Simulation summary

[DFT-r2SCAN] Ca2GeB2O7 (P-421m): phonon contribution to the Helmholtz free energy (T = 50 K) = 92 meV/atom, phonon contribution to the Helmholtz free energy (T = 100 K) = 91 meV/atom, phonon contribution to the Helmholtz free energy (T = 200 K) = 86 meV/atom, phonon contribution to the Helmholtz free energy (T = 298 K) = 74 meV/atom, phonon contribution to the Helmholtz free energy (T = 600 K) = 8 meV/atom, phonon contribution to the Helmholtz free energy (T = 1000 K) = -131 meV/atom
[r2SCAN+U] CrZrO4 (P2/c): phonon contribution to the Helmholtz free energy (T = 50 K) = 74 meV/atom, phonon contribution to the Helmholtz free energy (T = 100 K) = 73 meV/atom, phonon contribution to the Helmholtz free energy (T = 200 K) = 67 meV/atom, phonon contribution to the Helmholtz free energy (T = 298 K) = 54 meV/atom, phonon contribution to the Helmholtz free energy (T = 600 K) = -20 meV/atom, phonon contribution to the Helmholtz free energy (T = 1000 K) = -173 meV/atom
[DFT-r2SCAN] FeSi4P4 (P1): phonon contribution to the Helmholtz free energy (T = 50 K) = 62 meV/atom, phonon contribution to the Helmholtz free energy (T = 100 K) = 61 meV/atom, phonon contribution to the Helmholtz free energy (T = 200 K) = 54 meV/atom, phonon contribution to the Helmholtz free energy (T = 298 K) = 40 meV/atom, phonon contribution to the Helmholtz free energy (T = 600 K) = -42 meV/atom, phonon contribution to the Helmholtz free energy (T = 1000 K) = -208 meV/atom
[r2SCAN+U] Mg5CoO6 (C2/m): phonon contribution to the Helmholtz free energy (T = 50 K) = 71 meV/atom, phonon contribution to the Helmholtz free energy (T = 100 K) = 71 meV/atom, phonon contribution to the Helmholtz free energy (T = 200 K) = 66 meV/atom, phonon contribution to the Helmholtz free energy (T = 298 K) = 54 meV/atom, phonon contribution to the Helmholtz free energy (T = 600 K) = -16 meV/atom, phonon contribution to the Helmholtz free energy (T = 1000 K) = -165 meV/atom
[DFT-r2SCAN] MgMnHfSe4 (Imma): phonon contribution to the Helmholtz free energy (T = 50 K) = 26 meV/atom, phonon contribution to the Helmholtz free energy (T = 100 K) = 21 meV/atom, phonon contribution to the Helmholtz free energy (T = 200 K) = -2 meV/atom, phonon contribution to the Helmholtz free energy (T = 298 K) = -36 meV/atom, phonon contribution to the Helmholtz free energy (T = 600 K) = -184 meV/atom, phonon contribution to the Helmholtz free energy (T = 1000 K) = -440 meV/atom
[r2SCAN+U] Ba2FeAs2O6 (C2/m): phonon contribution to the Helmholtz free energy (T = 50 K) = 52 meV/atom, phonon contribution to the Helmholtz free energy (T = 100 K) = 49 meV/atom, phonon contribution to the Helmholtz free energy (T = 200 K) = 33 meV/atom, phonon contribution to the Helmholtz free energy (T = 298 K) = 9 meV/atom, phonon contribution to the Helmholtz free energy (T = 600 K) = -103 meV/atom, phonon contribution to the Helmholtz free energy (T = 1000 K) = -308 meV/atom
[DFT-r2SCAN] OsSbTe (P21/c): phonon contribution to the Helmholtz free energy (T = 50 K) = 29 meV/atom, phonon contribution to the Helmholtz free energy (T = 100 K) = 26 meV/atom, phonon contribution to the Helmholtz free energy (T = 200 K) = 7 meV/atom, phonon contribution to the Helmholtz free energy (T = 298 K) = -23 meV/atom, phonon contribution to the Helmholtz free energy (T = 600 K) = -158 meV/atom, phonon contribution to the Helmholtz free energy (T = 1000 K) = -397 meV/atom
[r2SCAN+U] CaLa2VO6 (P21/c): phonon contribution to the Helmholtz free energy (T = 50 K) = 57 meV/atom, phonon contribution to the Helmholtz free energy (T = 100 K) = 55 meV/atom, phonon contribution to the Helmholtz free energy (T = 200 K) = 44 meV/atom, phonon contribution to the Helmholtz free energy (T = 298 K) = 26 meV/atom, phonon contribution to the Helmholtz free energy (T = 600 K) = -70 meV/atom, phonon contribution to the Helmholtz free energy (T = 1000 K) = -253 meV/atom
[DFT-r2SCAN] Ga3AlN4 (Cm): phonon contribution to the Helmholtz free energy (T = 50 K) = 83 meV/atom, phonon contribution to the Helmholtz free energy (T = 100 K) = 83 meV/atom, phonon contribution to the Helmholtz free energy (T = 200 K) = 77 meV/atom, phonon contribution to the Helmholtz free energy (T = 298 K) = 65 meV/atom, phonon contribution to the Helmholtz free energy (T = 600 K) = -4 meV/atom, phonon contribution to the Helmholtz free energy (T = 1000 K) = -148 meV/atom
[r2SCAN+rVV10] BiSbTe3 (P21/m): phonon contribution to the Helmholtz free energy (T = 50 K) = 13 meV/atom, phonon contribution to the Helmholtz free energy (T = 100 K) = 3 meV/atom, phonon contribution to the Helmholtz free energy (T = 200 K) = -32 meV/atom, phonon contribution to the Helmholtz free energy (T = 298 K) = -79 meV/atom, phonon contribution to the Helmholtz free energy (T = 600 K) = -268 meV/atom, phonon contribution to the Helmholtz free energy (T = 1000 K) = -579 meV/atom
[DFT-r2SCAN] Ti3TaC4 (Cmmm): phonon contribution to the Helmholtz free energy (T = 50 K) = 80 meV/atom, phonon contribution to the Helmholtz free energy (T = 100 K) = 79 meV/atom, phonon contribution to the Helmholtz free energy (T = 200 K) = 73 meV/atom, phonon contribution to the Helmholtz free energy (T = 298 K) = 62 meV/atom, phonon contribution to the Helmholtz free energy (T = 1000 K) = -153 meV/atom
[r2SCAN+rVV10] CuGeS3 (P21/m): phonon contribution to the Helmholtz free energy (T = 50 K) = 40 meV/atom, phonon contribution to the Helmholtz free energy (T = 100 K) = 37 meV/atom, phonon contribution to the Helmholtz free energy (T = 200 K) = 20 meV/atom, phonon contribution to the Helmholtz free energy (T = 298 K) = -6 meV/atom, phonon contribution to the Helmholtz free energy (T = 600 K) = -128 meV/atom, phonon contribution to the Helmholtz free energy (T = 1000 K) = -348 meV/atom
[DFT-r2SCAN] Tb5O4(SeO3)2Cl3 (C2/m): phonon contribution to the Helmholtz free energy (T = 50 K) = 55 meV/atom, phonon contribution to the Helmholtz free energy (T = 100 K) = 52 meV/atom, phonon contribution to the Helmholtz free energy (T = 200 K) = 38 meV/atom, phonon contribution to the Helmholtz free energy (T = 298 K) = 16 meV/atom, phonon contribution to the Helmholtz free energy (T = 600 K) = -90 meV/atom, phonon contribution to the Helmholtz free energy (T = 1000 K) = -287 meV/atom
[DFT-r2SCAN] Ba3B2N4 (P212121): phonon contribution to the Helmholtz free energy (T = 50 K) = 74 meV/atom, phonon contribution to the Helmholtz free energy (T = 100 K) = 71 meV/atom, phonon contribution to the Helmholtz free energy (T = 200 K) = 55 meV/atom, phonon contribution to the Helmholtz free energy (T = 298 K) = 31 meV/atom, phonon contribution to the Helmholtz free energy (T = 600 K) = -78 meV/atom, phonon contribution to the Helmholtz free energy (T = 1000 K) = -275 meV/atom
[DFT-r2SCAN] Ca2MoN3 (P-1): phonon contribution to the Helmholtz free energy (T = 50 K) = 63 meV/atom, phonon contribution to the Helmholtz free energy (T = 100 K) = 61 meV/atom, phonon contribution to the Helmholtz free energy (T = 200 K) = 51 meV/atom, phonon contribution to the Helmholtz free energy (T = 298 K) = 33 meV/atom, phonon contribution to the Helmholtz free energy (T = 600 K) = -60 meV/atom, phonon contribution to the Helmholtz free energy (T = 1000 K) = -238 meV/atom
[r2SCAN+U] CeB2O4Cl (P-1): phonon contribution to the Helmholtz free energy (T = 50 K) = 98 meV/atom, phonon contribution to the Helmholtz free energy (T = 100 K) = 96 meV/atom, phonon contribution to the Helmholtz free energy (T = 200 K) = 87 meV/atom, phonon contribution to the Helmholtz free energy (T = 298 K) = 71 meV/atom, phonon contribution to the Helmholtz free energy (T = 600 K) = -9 meV/atom, phonon contribution to the Helmholtz free energy (T = 1000 K) = -164 meV/atom
[DFT-r2SCAN] Dy2Fe2Si2C (C2/m): phonon contribution to the Helmholtz free energy (T = 50 K) = 50 meV/atom, phonon contribution to the Helmholtz free energy (T = 100 K) = 48 meV/atom, phonon contribution to the Helmholtz free energy (T = 200 K) = 35 meV/atom, phonon contribution to the Helmholtz free energy (T = 298 K) = 13 meV/atom, phonon contribution to the Helmholtz free energy (T = 600 K) = -94 meV/atom, phonon contribution to the Helmholtz free energy (T = 1000 K) = -292 meV/atom
[DFT-r2SCAN] Ba3Cu2O5 (Immm): phonon contribution to the Helmholtz free energy (T = 50 K) = 43 meV/atom, phonon contribution to the Helmholtz free energy (T = 100 K) = 40 meV/atom, phonon contribution to the Helmholtz free energy (T = 200 K) = 25 meV/atom, phonon contribution to the Helmholtz free energy (T = 298 K) = 1 meV/atom, phonon contribution to the Helmholtz free energy (T = 600 K) = -114 meV/atom, phonon contribution to the Helmholtz free energy (T = 1000 K) = -325 meV/atom
[r2SCAN+rVV10] C3BiH9 (P-1): phonon contribution to the Helmholtz free energy (T = 50 K) = 224 meV/atom, phonon contribution to the Helmholtz free energy (T = 100 K) = 222 meV/atom, phonon contribution to the Helmholtz free energy (T = 200 K) = 212 meV/atom, phonon contribution to the Helmholtz free energy (T = 298 K) = 199 meV/atom, phonon contribution to the Helmholtz free energy (T = 600 K) = 136 meV/atom, phonon contribution to the Helmholtz free energy (T = 1000 K) = 17 meV/atom
[DFT-r2SCAN] Ho3CuGeS7 (P63): phonon contribution to the Helmholtz free energy (T = 50 K) = 37 meV/atom, phonon contribution to the Helmholtz free energy (T = 100 K) = 34 meV/atom, phonon contribution to the Helmholtz free energy (T = 200 K) = 17 meV/atom, phonon contribution to the Helmholtz free energy (T = 298 K) = -11 meV/atom, phonon contribution to the Helmholtz free energy (T = 600 K) = -136 meV/atom, phonon contribution to the Helmholtz free energy (T = 1000 K) = -361 meV/atom
[DFT-r2SCAN] Sr2GaNbO6 (I4/m): phonon contribution to the Helmholtz free energy (T = 50 K) = 59 meV/atom, phonon contribution to the Helmholtz free energy (T = 100 K) = 58 meV/atom, phonon contribution to the Helmholtz free energy (T = 200 K) = 47 meV/atom, phonon contribution to the Helmholtz free energy (T = 298 K) = 28 meV/atom, phonon contribution to the Helmholtz free energy (T = 600 K) = -67 meV/atom, phonon contribution to the Helmholtz free energy (T = 1000 K) = -249 meV/atom
[DFT-r2SCAN] Sr3AlHO4 (I4/mcm): phonon contribution to the Helmholtz free energy (T = 50 K) = 68 meV/atom, phonon contribution to the Helmholtz free energy (T = 100 K) = 66 meV/atom, phonon contribution to the Helmholtz free energy (T = 200 K) = 55 meV/atom, phonon contribution to the Helmholtz free energy (T = 298 K) = 35 meV/atom, phonon contribution to the Helmholtz free energy (T = 600 K) = -59 meV/atom, phonon contribution to the Helmholtz free energy (T = 1000 K) = -238 meV/atom
[DFT-r2SCAN] NaSr4Sb3O12 (P21/c): phonon contribution to the Helmholtz free energy (T = 50 K) = 59 meV/atom, phonon contribution to the Helmholtz free energy (T = 100 K) = 57 meV/atom, phonon contribution to the Helmholtz free energy (T = 200 K) = 46 meV/atom, phonon contribution to the Helmholtz free energy (T = 298 K) = 27 meV/atom, phonon contribution to the Helmholtz free energy (T = 600 K) = -70 meV/atom, phonon contribution to the Helmholtz free energy (T = 1000 K) = -254 meV/atom
[DFT-r2SCAN] Ba4AgCuO6 (Cmcm): phonon contribution to the Helmholtz free energy (T = 50 K) = 43 meV/atom, phonon contribution to the Helmholtz free energy (T = 100 K) = 40 meV/atom, phonon contribution to the Helmholtz free energy (T = 200 K) = 23 meV/atom, phonon contribution to the Helmholtz free energy (T = 298 K) = -3 meV/atom, phonon contribution to the Helmholtz free energy (T = 600 K) = -122 meV/atom, phonon contribution to the Helmholtz free energy (T = 1000 K) = -339 meV/atom
[r2SCAN+rVV10] ZrTiS6 (Pm): phonon contribution to the Helmholtz free energy (T = 50 K) = 45 meV/atom, phonon contribution to the Helmholtz free energy (T = 100 K) = 43 meV/atom, phonon contribution to the Helmholtz free energy (T = 200 K) = 30 meV/atom, phonon contribution to the Helmholtz free energy (T = 298 K) = 8 meV/atom, phonon contribution to the Helmholtz free energy (T = 600 K) = -100 meV/atom, phonon contribution to the Helmholtz free energy (T = 1000 K) = -302 meV/atom
[DFT-r2SCAN] L21 Pd2ZrIn: phonon contribution to the Helmholtz free energy (T = 50 K) = 20 meV/atom, phonon contribution to the Helmholtz free energy (T = 100 K) = 13 meV/atom, phonon contribution to the Helmholtz free energy (T = 200 K) = -15 meV/atom, phonon contribution to the Helmholtz free energy (T = 298 K) = -54 meV/atom, phonon contribution to the Helmholtz free energy (T = 600 K) = -218 meV/atom, phonon contribution to the Helmholtz free energy (T = 1000 K) = -497 meV/atom
[DFT-r2SCAN] corundum-type Mg4Ta2O9: phonon contribution to the Helmholtz free energy (T = 50 K) = 73 meV/atom, phonon contribution to the Helmholtz free energy (T = 100 K) = 72 meV/atom, phonon contribution to the Helmholtz free energy (T = 200 K) = 65 meV/atom, phonon contribution to the Helmholtz free energy (T = 298 K) = 52 meV/atom, phonon contribution to the Helmholtz free energy (T = 600 K) = -24 meV/atom, phonon contribution to the Helmholtz free energy (T = 1000 K) = -180 meV/atom
[DFT-r2SCAN] spinel CdRh2O4: phonon contribution to the Helmholtz free energy (T = 50 K) = 69 meV/atom, phonon contribution to the Helmholtz free energy (T = 100 K) = 68 meV/atom, phonon contribution to the Helmholtz free energy (T = 200 K) = 60 meV/atom, phonon contribution to the Helmholtz free energy (T = 298 K) = 44 meV/atom, phonon contribution to the Helmholtz free energy (T = 600 K) = -38 meV/atom, phonon contribution to the Helmholtz free energy (T = 1000 K) = -202 meV/atom
[DFT-r2SCAN] K2Zn2Be2Si3O11 (Imma): phonon contribution to the Helmholtz free energy (T = 50 K) = 86 meV/atom, phonon contribution to the Helmholtz free energy (T = 100 K) = 84 meV/atom, phonon contribution to the Helmholtz free energy (T = 200 K) = 76 meV/atom, phonon contribution to the Helmholtz free energy (T = 298 K) = 61 meV/atom, phonon contribution to the Helmholtz free energy (T = 600 K) = -16 meV/atom, phonon contribution to the Helmholtz free energy (T = 1000 K) = -171 meV/atom
[r2SCAN+rVV10] Ba2HI2F (P-4m2): phonon contribution to the Helmholtz free energy (T = 50 K) = 39 meV/atom, phonon contribution to the Helmholtz free energy (T = 100 K) = 33 meV/atom, phonon contribution to the Helmholtz free energy (T = 200 K) = 8 meV/atom, phonon contribution to the Helmholtz free energy (T = 298 K) = -27 meV/atom, phonon contribution to the Helmholtz free energy (T = 600 K) = -174 meV/atom, phonon contribution to the Helmholtz free energy (T = 1000 K) = -426 meV/atom
[r2SCAN+rVV10] MgAl2Te4 (I-4): phonon contribution to the Helmholtz free energy (T = 50 K) = 30 meV/atom, phonon contribution to the Helmholtz free energy (T = 100 K) = 25 meV/atom, phonon contribution to the Helmholtz free energy (T = 200 K) = 2 meV/atom, phonon contribution to the Helmholtz free energy (T = 298 K) = -32 meV/atom, phonon contribution to the Helmholtz free energy (T = 600 K) = -177 meV/atom, phonon contribution to the Helmholtz free energy (T = 1000 K) = -429 meV/atom
[DFT-r2SCAN] ScZn12 (I4/mmm): phonon contribution to the Helmholtz free energy (T = 50 K) = 26 meV/atom, phonon contribution to the Helmholtz free energy (T = 100 K) = 21 meV/atom, phonon contribution to the Helmholtz free energy (T = 200 K) = -1 meV/atom, phonon contribution to the Helmholtz free energy (T = 298 K) = -35 meV/atom, phonon contribution to the Helmholtz free energy (T = 600 K) = -182 meV/atom, phonon contribution to the Helmholtz free energy (T = 1000 K) = -436 meV/atom